First-principles data

crystal  space group  method  remark  result
Ga2InAs3  Imm2  r²SCAN  -  conventional cell volume (Z = 2) 294.4 Å³; volume per atom 24.54 Å³
Al2InBP4  Amm2  PET-MAD-S 1.6 (machine-learned potential)  -  volume of the unit cell (Z = 2) 311.0 Å³
ordered SrHf0.5Zr0.5O3  Fm-3m  GGA-PBE  -  conventional cell volume (40 atoms) 576.4 Å³
NbPt2  Immm  GGA-PBEsol  -  cell volume 93.09 Å³; number of atoms in the cell 6; volume per atom 15.51 Å³
PbSnSr2Si  Pm  PET-MAD-S 1.6 (machine-learned potential)  -  cell volume 154.5 Å³; number of atoms in the cell 5; volume per atom 30.90 Å³
PtCo3Ti4  C2/m  EAM (force field)  -  conventional cell volume 235.5 Å³; number of atoms in the cell 16; volume per atom 14.72 Å³
pyrochlore yttrium dititanate  -  vdW-DF2  -  unit-cell volume (Z = 8) 1094 Å³
Sn2Zr5N4  P-3m1  r²SCAN  -  cell volume V (11 atoms) 173.0 Å³
Hf2Ti2N3  C2/m  r²SCAN  -  cell volume V (14 atoms) 167.9 Å³
rhombohedral CdUO4  -  mBEEF  -  volume of the conventional unit cell (hexagonal axes) 227.8 Å³; number of formula units Z 3
Cu2InGaS4  I-4  LDA  -  conventional cell volume (16 atoms) 330.2 Å³; volume per atom 20.64 Å³
Nb2Se3  P21/m  r²SCAN  -  volume of the unit cell (10 atoms) 206.5 Å³
Mo4S7Se  Cm  GFN1-xTB (tight binding)  doubtful: it relaxed to a cell whose proportions differ from the given one's by over 8%  unit cell volume 436.9 Å³; number of formula units Z 2
Cs5I4F  I4  r²SCAN+rVV10  -  unit cell volume 990.6 Å³; number of formula units Z 2
Zr4C2NO  Cmmm  BEEF-vdW  -  unit cell volume 202.7 Å³; number of atoms in the cell 16; volume per atom 12.67 Å³
PtCuRuTa  Pmmm  r²SCAN  -  unit cell volume (4 atoms) 57.67 Å³
Hg2Ca3AsP3  Cm  PET-OMAD-S (machine-learned potential)  -  cell volume (Z = 2) 392.5 Å³
InAl5N6  P-3m1  LDA  -  unit cell volume 104.7 Å³; number of formula units Z 1
Sn4Ir3Ba  P4/mmm  r²SCAN  -  unit cell volume (Z = 1) 180.7 Å³
CsCl-type nickel beryllide  -  GGA-PBEsol  -  volume of the conventional unit cell 17.24 Å³; number of formula units Z 1
CoTcTaSc  F-43m  r²SCAN  -  conventional cell volume 247.2 Å³; number of formula units Z 4
ScCsO2  P6_3/mmc  r²SCAN  -  unit cell volume 129.0 Å³; number of formula units Z 2; volume per atom 16.13 Å³
Ga3La2  Cmce  r²SCAN  -  volume of the conventional unit cell 489.8 Å³; number of formula units Z 4
Mo3WTa  Cm  r²SCAN  -  cell volume (10 atoms) 161.5 Å³
Mg2Ti3Pt21Cu2  R-3m  r²SCAN  -  conventional cell volume (hexagonal axes, Z = 3) 1249 Å³
GaFe2Lu  Pnma  GGA-PBE  -  conventional cell volume 263.2 Å³; number of atoms in the cell 16
Al2LaSrO6  P4/mmm  GGA-PBEsol  -  volume of the conventional unit cell 108.3 Å³; number of formula units Z 1
ZrMgN2  I4_1/amd  GGA-PBEsol  -  unit cell volume (16 atoms) 180.6 Å³; volume per atom 11.29 Å³
VTa3S10  Pmm2  optB88-vdW  -  volume of the conventional unit cell 308.6 Å³; number of formula units Z 1
Al4Co3  I4/mmm  GGA-PBEsol  -  volume of the conventional unit cell 172.7 Å³; number of formula units Z 2
La3SnN  Cmcm  r²SCAN  -  unit cell volume (Z = 4) 548.4 Å³
Pt2Si  I4/mmm  GGA-PBE  -  volume of the conventional unit cell (Z = 2) 94.83 Å³; volume per atom 15.80 Å³